compound & symmetry & method & result \\
\hline
rhombohedral HfZrCN & R3m, No. 160 & r²SCAN & ε″ (interband, 3 eV) 4.8; ε″ (interband, 5 eV) 7.7 \\
orthorhombic La$_3$Ni$_3$Ga & Cmcm, No. 63 & r²SCAN & ε″ (interband, 3 eV) 13; ε″ (interband, 5 eV) 5.9 \\
La4Au5Ge2 & P2/m & r²SCAN & ε″ (interband, 3 eV) 9.6; ε″ (interband, 5 eV) 8.7 \\
monoclinic Mg$_2$In$_5$Bi$_4$ & P2/m, No. 10 & r²SCAN+rVV10 & ε″ (interband, 3 eV) 14; ε″ (interband, 5 eV) 2.3 \\
tetragonal La$_2$Pt$_3$AgAl$_4$ & P$\bar{4}$m2, No. 115 & r²SCAN & ε″ (interband, 0.5 eV) 85; ε″ (interband, 0.75 eV) 55; ε″ (interband, 1 eV) 32; ε″ (interband, 1.25 eV) 26; ε″ (interband, 1.5 eV) 24; ε″ (interband, 2 eV) 13 \\
rhombohedral Ca$_3$Pt$_8$In & R3m, No. 160 & r²SCAN & ε″ (interband, 3 eV) 16; ε″ (interband, 5 eV) 7.1 \\
Zr6Co23 & Fm-3m & r²SCAN & ε″ (interband, 3 eV) 20; ε″ (interband, 5 eV) 7.2 \\
cubic LaMgCuAg & F$\bar{4}$3m, No. 216 & r²SCAN & ε″ (interband, 0.5 eV) 29; ε″ (interband, 0.75 eV) 30; ε″ (interband, 1 eV) 27; ε″ (interband, 1.25 eV) 18; ε″ (interband, 1.5 eV) 20; ε″ (interband, 2 eV) 15 \\
tetragonal ScPd$_4$CuGa$_2$ & P4/mmm, No. 123 & r²SCAN & ε″ (interband, 3 eV) 13; ε″ (interband, 5 eV) 6.7 \\
rhombohedral Rh$_2$PtSn$_4$ & R$\bar{3}$m, No. 166 & r²SCAN & ε″ (interband, 0.5 eV) 44; ε″ (interband, 0.75 eV) 49; ε″ (interband, 1 eV) 26; ε″ (interband, 1.25 eV) 19; ε″ (interband, 1.5 eV) 15; ε″ (interband, 2 eV) 12 \\
cubic TiCoPtIn & F$\bar{4}$3m, No. 216 & r²SCAN & ε″ (interband, 3 eV) 20; ε″ (interband, 5 eV) 10 \\
tetragonal La$_4$ScZn$_5$ & P4/mmm, No. 123 & r²SCAN & ε″ (interband, 3 eV) 8.0; ε″ (interband, 5 eV) 5.9 \\
tetragonal V$_5$Ru$_2$Ir & I4/mmm, No. 139 & r²SCAN & ε″ (interband, 3 eV) 26; ε″ (interband, 5 eV) 12 \\
tetragonal AgAu$_2$SiTe$_4$ & I$\bar{4}$2m, No. 121 & r²SCAN+rVV10 & ε″ (interband, 3 eV) 8.7; ε″ (interband, 5 eV) 7.7 \\
orthorhombic Ag$_3$GaAl$_4$ & Pmn2$_1$, No. 31 & r²SCAN & ε″ (interband, 0.5 eV) 168; ε″ (interband, 0.75 eV) 106; ε″ (interband, 1 eV) 73; ε″ (interband, 1.25 eV) 54; ε″ (interband, 1.5 eV) 42; ε″ (interband, 2 eV) 29 \\
hexagonal Sc$_6$SiBi$_2$ & P$\bar{6}$2m, No. 189 & r²SCAN & ε″ (interband, 3 eV) 12; ε″ (interband, 5 eV) 12 \\